DFT results

When Li2PdIn [F-43m] is calculated with PBEsol, the resistivity ρ at 300 K is 8.2 μΩ·cm.

We ran PBEsol + SOC on As1 Bi2 Te1 [R-3m] and found that its resistivity ρ at 300 K is 28.0 μΩ·cm.